[r2SCAN with the coupling to phonons] Hf3Nb2B6 (space group #65): r2SCAN Sommerfeld coefficient = 9.76 mJ/(mol K²)
[r2SCAN with the coupling to phonons] Ti3TaS6 (space group #148): r2SCAN Sommerfeld coefficient = 24.98 mJ/(mol K²)
[r2SCAN with the coupling to phonons] Zr3GeN (space group Cmcm): r2SCAN Sommerfeld coefficient = 7.19 mJ/(mol K²)
[r2SCAN with the coupling to phonons] LuSc3Mo4C8 (space group #164): r2SCAN Sommerfeld coefficient = 69.06 mJ/(mol K²)
[r2SCAN with the coupling to phonons] HfTi2N2 (space group #71): r2SCAN Sommerfeld coefficient = 6.39 mJ/(mol K²)
[r2SCAN with the coupling to phonons] TmTa5B12 (space group #191): r2SCAN Sommerfeld coefficient = 13.08 mJ/(mol K²)
[r2SCAN with the coupling to phonons] La4Ge2Cl3 (space group #164): r2SCAN Sommerfeld coefficient = 7.22 mJ/(mol K²)
[r2SCAN with the coupling to phonons] Hf7Te2S (space group #166): r2SCAN Sommerfeld coefficient = 15.32 mJ/(mol K²)
[r2SCAN with the coupling to phonons] Zr2Mo2SiC3 (space group #194): r2SCAN Sommerfeld coefficient = 16.52 mJ/(mol K²)
[r2SCAN with the coupling to phonons] Mg2Cd5In5 (space group #12): r2SCAN Sommerfeld coefficient = 17.89 mJ/(mol K²)